DFT results

DFT-r2SCAN predicts that ScPd₃In₂ in P3̄m1, trigonal has a L* of 72, a color coordinate a* of 2, a color parameter b* of 5 and a C* value in CIELAB color space of 5.
r²SCAN+rVV10 gives YAgBi₂ in P4/nmm, tetragonal a L* of 78, a color coordinate a* of 2, a color parameter b* of -2 and a C* value in CIELAB color space of 2.
r²SCAN+rVV10 predicts that BaPd₂BiSb in P2₁/m, monoclinic has a L* of 70, a color coordinate a* of 13, a color parameter b* of 17 and a C* value in CIELAB color space of 21.
DFT-r2SCAN gives Fe₃Rh₂Pd in P4/mmm, tetragonal a L* of 79, a color coordinate a* of 1, a color parameter b* of -2 and a C* value in CIELAB color space of 2.
DFT-r2SCAN predicts that YZrCu2Ga2 in P-6m2 has a L* of 73, a color coordinate a* of 2, a color parameter b* of 1 and a C* value in CIELAB color space of 2.
DFT-r2SCAN gives PdCu₂Ga₂ in C2/m, monoclinic a L* of 83, a color coordinate a* of 1, a color parameter b* of 8 and a C* value in CIELAB color space of 8.
DFT-r2SCAN gives Sc₃IrIn₃Ge₂ in P6̄2m, hexagonal a L* of 75, a color coordinate a* of 4, a color parameter b* of -4 and a C* value in CIELAB color space of 6.
DFT-r2SCAN gives AgIn₂Ga₂ in P4/mbm, tetragonal a L* of 93, a color coordinate a* of 0.00, a color parameter b* of 0.00 and a C* value in CIELAB color space of 0.00.